Experimentally, unstrained Bi2O3 (monoclinic, P21/c) has a refractive index of 2.45 (at 589 nm, only one index listed). According to r2SCAN, HP-bismuth sesquioxide (biaxially strained by +0.8% in the (101̄0) plane) has an orientationally averaged electronic relative permittivity εr,∞ of 6.285 and a n_avg (long-wavelength limit, mean over directions) of 2.507. At the r2SCAN level, InCd₂NaS₄ (I4̄2m, No. 121) shows an orientationally averaged electronic relative permittivity εr,∞ of 4.820 and a n_avg (long-wavelength limit, mean over directions) of 2.196. At the r2SCAN+D4 level, CsMgAuSe2 (Cmme) shows an orientationally averaged electronic relative permittivity εr,∞ of 4.658 and a n_avg (long-wavelength limit, mean over directions) of 2.158. At the r2SCAN level, barium metaniobate (C2/m, No. 12) shows an orientationally averaged electronic relative permittivity εr,∞ of 3.891 and a n_avg (long-wavelength limit, mean over directions) of 1.973. According to PBEsol, calcium magnesium silicide (F4̄3m, No. 216) (remark: doubtful) has an orientationally averaged electronic relative permittivity εr,∞ of 13.13 and a n_avg (long-wavelength limit, mean over directions) of 3.623. According to PBEsol, Th₄N₄Cl₃F (Cm, No. 8) has an orientationally averaged electronic relative permittivity εr,∞ of 4.550 and a n_avg (long-wavelength limit, mean over directions) of 2.133. At the PBEsol level, InSc₃BN₅ (Imm2, No. 44) (remark: doubtful) shows an orientationally averaged electronic relative permittivity εr,∞ of 10.53 and a n_avg (long-wavelength limit, mean over directions) of 3.245. As measured, unstrained AgAlS2 (chalcopyrite, I-42d) has a refractive index of 2.3. At the HLE16 level, AgAlS2 (P3m1) (-0.75% biaxial strain in the (11-20) plane) shows an orientationally averaged electronic relative permittivity εr,∞ of 5.621 and a n_avg (long-wavelength limit, mean over directions) of 2.371.